DFT results

Task: estimate the HSE result for TlSbSi₂S₆ (C2/c).
Answer: computed band gap 2.85 eV

Task: estimate the r²SCAN result for Sr2NF (Fd-3m).
Answer: root-mean-square displacement of Sr along one axis at 0 K 0.041 angstrom, root-mean-square displacement of N along one axis at 0 K 0.062 angstrom and root-mean-square displacement of F along one axis at 0 K 0.077 angstrom

Task: estimate the r2SCAN + SOC result for TlPb₂TaO₆ (C2/m).
Answer: VB spin splitting 0.00 meV, valence-band spin-splitting coefficient α 0.00 eV Å, conduction-band spin splitting 0.00 meV and linear spin-splitting coefficient of the conduction band 0.00 eV Å

Task: estimate the phonons at Γ and the response to a field (r2SCAN) result for AgCu₂TaSe₄ (P4̄2m) (temperature: 600, bands: hse06, carriers: holes, doping: 19).
Answer: static relative permittivity supplied to AMSET 6.3 and effective polar optical phonon energy ħω_po 23 meV

Task: estimate the HSEsol result for the (112̄0) surface of ordered Mg₀.₂₅Zn₀.₇₅S₀.₂₅Se₀.₇₅ (P3m1) (9.9 Å thick layer).
Answer: computed band gap 3.17 eV

Q: What does HSE give for C on Si's site in amorphous Si3N4 (mean over sites) (remark: this method failed its lab check in oxides; a learned potential made the glass; the carrier often lies away from the defect)?
A: The ε(0/+) − E_v is 0.55 eV and the E_c − ε(0/+) is 3.66 eV.

Task: estimate the r²SCAN result for Sc₂ZrGaO (P4/mmm).
Answer: unscreened intraband plasma energy 3.70 eV, energy of the lowest-lying plasmon 9.20 eV, α_s (opaque sample) 46 %, visible light transmittance of a 10 nm film 22 %, width of the hyperbolic region 0.00 eV and mean imaginary part of the interband dielectric function from 800 to 2500 nm 22

Q: What does r2SCAN + SOC give for TaCo₂Ir (I4̄m2)?
A: The MAE per unit volume is -5.24 MJ/m³, the E_MAE is -0.87 meV per magnetic atom and the spin magnetization is 0.58 T.

Q: What does HSE06+D3 give for Bi4Sb2S3 (P-3m1) (+0.75% biaxial strain in the (0001) plane) (remark: without LO-TO splitting)?
A: The highest-frequency Γ mode without LO–TO splitting is 227 cm-1.

Q: What does r2SCAN and r2SCAN+rVV10 give for Te (R-3)?
A: The highest polar LO phonon frequency is 147 cm-1.

Q: What does r²SCAN give for InS (Pnnm) (-0.5% biaxial strain in the (001) plane)?
A: The lowest Γ-point phonon frequency excluding acoustic modes (imaginary reported as negative) is 40.56 cm-1, the mean electronic dielectric constant ε_∞ is 7.884 and the n_∞ (orientational average) is 2.808.

Task: estimate the r2SCAN+rVV10 result for BaSrPdGa (R3m).
Answer: Drude plasma energy ħΩ_p 3.34 eV, RMS Fermi velocity 4.19 ×10⁵ m/s, ρ·λ 20.1 ×10⁻¹⁶ Ω m², lowest free-carrier plasma energy 2.82 eV, maximum plasma energy ħω_p 3.57 eV and ρ × λ (best axis) 18.1 ×10⁻¹⁶ Ω m²

Q: What does r²SCAN give for YMgInSn (Pmmm)?
A: The DOS(E_F) (with SOC) is 0.42 per eV per atom.

Task: estimate the HSE result for AgCuZrS₃ (Pnma).
Answer: computed band gap 1.36 eV

Task: estimate the r²SCAN result for Ag₅Zn₂Al₂ (P1̄).
Answer: Im ε_inter at ħω = 0.5 eV 98, Im ε_inter at ħω = 0.75 eV 59, Im ε_inter at ħω = 1 eV 39, Im ε_inter at ħω = 1.25 eV 25, Im ε_inter at ħω = 1.5 eV 19 and Im ε_inter at ħω = 2 eV 19

Q: What does r²SCAN give for the (101̄2) surface of Zr₅Sn₃ (P6₃/mcm)?
A: The E_surf is 1.56 J m-2.

Q: What does r²SCAN give for BaZn(SeO₄)₂ (R3̄)?
A: The average atomic basin volume of barium from Bader analysis is 24.2 Å^3, the average atomic basin volume of zinc from Bader analysis is 8.7 Å^3, the average atomic basin volume of selenium from Bader analysis is 8.1 Å^3 and the average atomic basin volume of oxygen from Bader analysis is 14.5 Å^3.

Q: What does r²SCAN give for Nd₁₂Re₅C₁₅ (P6̄2m)?
A: The Im ε_inter at ħω = 0.5 eV is 13, the Im ε_inter at ħω = 0.75 eV is 12, the Im ε_inter at ħω = 1 eV is 11, the Im ε_inter at ħω = 1.25 eV is 13, the Im ε_inter at ħω = 1.5 eV is 16 and the Im ε_inter at ħω = 2 eV is 14.

Q: What does rVV10 give for a two-dimensional (2D) nanosheet of YInSe₃ (R3m) (1-layer slab)?
A: The formation energy per atom is -1.09 eV/atom.

Q: What does vdW-DF-cx give for MgIn₂ (I4/mmm) (+1.5% [110] uniaxial strain)?
A: The average DOS within approximately ±0.2 eV of the Fermi level is 0.444 states/eV per atom, the average band velocity magnitude at E_F is 11.07 10⁵ m/s, the strain energy is 0.293 meV/atom and the uniaxial normal stress (compression negative) is 0.349 GPa.

Task: estimate the r²SCAN result for Zr₆CuGa₂ (P6̄2m).
Answer: bulk modulus B 112 GPa

Task: estimate the r2SCAN+rVV10 result for Cd4TeSe3 (P-43m) (at 300 K).
Answer: cutoff frequency for 50% of the phonon heat transport 24 cm-1 and cutoff frequency for 90% of the phonon heat transport 70 cm-1

Task: estimate the r²SCAN result for a neutral O vacancy (site 2 of 2) in IrAl2O6 (P42/mnm) (36-atom cell).
Answer: avg. 1NN radial relaxation around the defect (+ outward, − inward) 0.196 angstrom and displacement d_max of the most displaced host atom 0.291 angstrom

Q: What does r²SCAN give for a neutral missing Ge atom (VGe) in Li₄GeO₄ (Cmcm) (Ge-rich)?
A: The change in net magnetisation is 0.0 μB.